Crystal & Method & Hole barrier from the first layer into the second [eV] & Calculated first layer's gap [eV] & Calculated second layer's gap [eV] \\
\hline
PbZr$_x$Hf$_{1-x}$O$_3$ (x = 0.75)/BiScO$_3$ interface on a (001) PbZr$_{0.75}$Hf$_{0.25}$O$_3$ substrate & a dielectric-dependent hybrid + SOC & 0.178 & 3.499 & 3.423 \\
GaAs/In0.4375Al0.5625As0.0625P0.9375 on GaAs(001) & HSE06 + SOC & 0.728 & 1.304 & 2.147 \\